Calculated properties

PBEsol, with HSE06's band energies run on BaRb2Br4 in I-42d finished: acoustic-phonon resistivity share ρ_ac/ρ for electrons (nearest 5%) = 0.00 %, momentum relaxation time τ_m of electrons = 7 fs, electron mobility μ_e along the most favorable axis, from full electron–phonon matrix elements = 36 cm2/V·s, magnitude of the Seebeck coefficient at an electron concentration of 10¹⁸ cm⁻³ in that model = 350 μV/K, HSE06 electron DOS effective mass = 0.32 m_0, relative contribution of acoustic modes to the resistivity of holes, to the nearest 5% = 0.00 %
PBEsol, with HSE06's band energies run on Rb5ErO4 in Pmmn finished: acoustic-phonon resistivity share ρ_ac/ρ for electrons (nearest 5%) = 0.00 %, momentum relaxation time τ_m of electrons = 9 fs, electron mobility μ_e along the most favorable axis, from full electron–phonon matrix elements = 36 cm2/V·s, magnitude of the Seebeck coefficient at an electron concentration of 10¹⁸ cm⁻³ in that model = 360 μV/K, HSE06 electron DOS effective mass = 0.45 m_0, electron weighted mobility μ_w (mobility × DOS mass^(3/2)) = 10 cm2/V·s
PBEsol, with HSE06's band energies run on chalcopyrite CdGeP2 in I-42d, carriers: electrons finished: acoustic-phonon resistivity share ρ_ac/ρ for electrons (nearest 5%) = 5 %, HSE06 electron DOS effective mass = 0.11 m_0